Computed values

* ordered HgS0.2Te0.8 [#160]: PBEsol (remark: without LO-TO splitting) maximum zone-center phonon frequency (no LO-TO splitting) 237 cm^-1